First-principles data

Within r2SCAN, PdCu4Au5 in P4/mmm is found to have a shear modulus of 30.1 GPa, a tensile modulus of 84.9 GPa, a Poisson ratio (ν) of 0.41, a theoretical density of 15 g/cc, a bulk modulus of elasticity of 160 GPa and a universal anisotropy index A^U of 8.3.

lithium cadmium borate (LiCdBO3) in P-6 (at a temperature of 300 K) was studied in r2SCAN, where its a-axis κ_ph within one 100 nm crystallite equals 2.6 W/m·K, its single-grain lattice thermal conductivity κ_l (b axis, 100 nm grain) equals 2.6 W/m·K and its grain-interior phonon thermal conductivity parallel to c at 100 nm grain size equals 9.0 W/m·K.

Ge5HfN8 in R-3m was studied in PET-MAD-S 1.6 (machine-learned potential), where its cell volume per atom equals 10.5 Å³/atom.

PuBr2Cl2 in Cmmm was studied in r2SCAN+rVV10, where its 300 K effective density of valence-band states N_V equals 1.1e+20 per cm³, its separation of the two highest valence bands in the VBM spin channel equals 0.21 eV and its energy offset to the valence-band maximum of the other spin channel equals 0.41 eV.

Y2BiFeO7 in Imma was studied in r2SCAN+U shifted to the HSE06 gap, where its calculated absorption onset relative to the band gap equals 0.54 eV, its direct absorption onset at α = 10 μm⁻¹ equals 2.65 eV, its direct absorption coefficient at 589 nm equals 0.00 per μm and its limiting efficiency of a 0.5-micrometre-thick solar cell based on the direct absorption spectrum equals 10.3 %.

Sr3Ta2MoO9 in P-3m1 was studied in r2SCAN+U, where its Sr 4d projected DOS at the Fermi level (states/eV per Sr atom) equals 0.036, its Ta 5d projected DOS at the Fermi level (states/eV per Ta atom) equals 0.61, its Mo 4d projected DOS at the Fermi level (states/eV per Mo atom) equals 0.24 and its O 2p projected DOS at the Fermi level (states/eV per O atom) equals 0.025.

Within r2SCAN+rVV10 with HSE06 band edges, Br_Te in CaTe2 in Pa-3 (growth conditions giving the lowest defect formation energy) is found to have a formation energy with the Fermi level at midgap of 0.74 eV.

lead sulfocyanate (Pb(SCN)2) in C2/c was studied in r2SCAN+rVV10, where its number of electrons in occupied 2p states per N atom equals 3.7, its occupied N 2p band centre relative to the VBM equals -3.69 eV, its number of electrons in occupied 3p states per S atom equals 4.2 and its occupied S 3p band centre relative to the VBM equals -2.50 eV.

Ir(111) on top of GaBO3(10-14) was studied in r2SCAN+rVV10, where its shortest distance across the interface equals 2.12 angstrom and its dipole-induced potential shift at the interface equals 0.164 eV.

Within PBEsol, VCu3 in Fm-3m is found to have an incompressibility of 183 GPa.

Within r2SCAN, Mn6AlGe in P4/mmm is found to have a cell volume per atom of 13.6 Å³/atom.

Within HSE06, RbMgPuBr6 in P-31c is found to have a calculated direct band gap of 3.45 eV.

Within r2SCAN+rVV10, Ba3GdLuS6 in R-3c is found to have a S-site V_zz of -1.25 ×10²¹ V/m², an electric field gradient asymmetry η at the sulfur nucleus of 0.78, a modulus of the sulfur nuclear quadrupole coupling e²Qq/h of 2.10 MHz and a highest nuclear quadrupole resonance frequency of sulfur of 1.15 MHz.

LaPt4In4 in P63/mmc was studied in r2SCAN, where its ε_2^inter(3 eV) equals 10 and its ε_2^inter(5 eV) equals 8.5.

Na2TiOS2 in P21/c (at a temperature of 300 K) was studied in r2SCAN, where its ω at 50% κ_ph accumulation equals 53 cm⁻¹ and its ω at 90% κ_ph accumulation equals 480 cm⁻¹.

AlHfBO5 in P4/nmm was studied in r2SCAN, where its net magnetization equals 0.00 Bohr magnetons per atom.

PbLa2O4 in Cmcm was studied in PBEsol+D3, where its conduction-band effective mass equals 0.63 m_0.

CuGaCr4S8 in F-43m was studied in r2SCAN and HSE06, where its wavenumber of the most intense infrared band equals 334 cm⁻¹, its absolute infrared intensity of the most intense band equals 1557 km/mol, its summed IR intensity ΣI_IR equals 3488 km/mol and its highest polar LO phonon frequency equals 396 cm⁻¹.

Within HSE06 + SOC, holes in AgBiOS in P4/nmm is found to have a Seebeck coefficient S at room temperature and doping concentration 1e+18 cm⁻³ of 572 uV/K, a Seebeck coefficient S at room temperature and doping concentration 1e+19 cm⁻³ of 375 uV/K, a Seebeck coefficient S at room temperature and doping concentration 1e+20 cm⁻³ of 189 uV/K and a Seebeck coefficient S at room temperature and doping concentration 1e+21 cm⁻³ of 65 uV/K.

Within r2SCAN+U, CaNiP2O7 in P-1 is found to have an antiferromagnetic ordering temperature of 6.4 K, a mean-field ordering temperature of 9.3 K, a Curie–Weiss temperature of -3.5 K, a total magnon bandwidth W_mag of 3.1 meV, a maximum magnon propagation speed of 1.0 km s⁻¹ and a lowest spin-wave speed c_min of 0.59 km s⁻¹.

Within r2SCAN, NiAs-type PtSn (at a temperature of 300 K) (remark: metallic, and in good metals electrons carry most of the heat; the lattice part leaves out scattering by electrons, so may be too high) is found to have a carrier thermal conductivity at room temperature according to the Wiedemann–Franz law of 96 W/m·K, an a-axis phonon thermal conductivity κ_ph of 4.0 W/m·K, a κ_L,b of 4.0 W/m·K and a lattice thermal conductivity along the c axis of 4.5 W/m·K.

Within r2SCAN, Pd3Se2 in R32 is found to have a theoretical density of 8.38 g/cc, an energy relative to competing phases of 16 meV per atom, an energy of cohesion of 3.78 eV atom⁻¹ and a D(E_F) of 0.37 per eV per atom.

PdInSn in P63mc was studied in PBEsol, where its lowest optical phonon frequency at Γ (imaginary shown as negative) equals 52.44 cm⁻¹, its phonon-limited in-plane resistivity ρ_ab at room temperature equals 11.99 uOhm cm, its phonon resistivity ρ_ph parallel to c at room temperature equals 20.04 uOhm cm, its electron-phonon coupling strength λ equals 0.490 and its 300 K electron mean free path equals 8.749 nm.

Within r2SCAN+rVV10, V-ended 211 MAX-type V2AlC(0001) covered by Ta(110) (remark: this method failed its lab check) is found to have a work of interfacial separation per unit area of 5.37 J/m², an adhesion energy W_ad (capped at twice the metal's surface energy) of 5.37 J/m² and a Young contact angle θ_Y of 29 degrees.

zincblende cobalt mononitride was studied in r2SCAN, where its C11 equals 245 GPa, its C12 equals 174 GPa and its C44 equals 73.6 GPa.

Ga2InB3N6 in P-62m was studied in rev-vdW-DF2 (remark: doubtful: it relaxed to a cell whose proportions differ from the given one's by over 8%), where its conduction-band effective mass equals 0.60 m_0.

Ti3TaC in Pm-3m was studied in HISS, where its calculated band gap E_g equals 0.00 eV.

Within HSE06, Ag4HfTe4 in Pbam is found to have a calculated direct band gap of 0.54 eV.

KMoO(P2O7) in P21/c was studied in r2SCAN+U shifted to the HSE06 gap, where its refractive index n_b at 589 nm equals 1.72, its RI at 589 nm (almost normal to the bc plane) equals 1.73 and its n (λ = 589 nm, E at 7° to c) equals 1.84.

Within r2SCAN, Na3Tb2DyS6 in C2/m is found to have a d_NN(Dy–S) of 2.75 angstrom, a d_NN(Tb–S) of 2.76 angstrom and a d_NN(Na–S) of 2.91 angstrom.

Within PET-OMAD-S (machine-learned potential), Mg2YSi2 in P4/mmm (+0.8% biaxial strain in the (001) plane) is found to have a lowest optical phonon frequency at Γ (imaginary shown as negative) of 137.7 cm⁻¹.

titanium tellurium oxide glass (Te/(Ti+Te) = 0.16) was studied in r2SCAN+rVV10 (remark: a learned potential made the glass), where its constant-volume specific heat (harmonic approximation, 500 K) equals 0.711 kJ/(kg K) and its constant-volume specific heat (harmonic approximation, 600 K) equals 0.738 kJ/(kg K).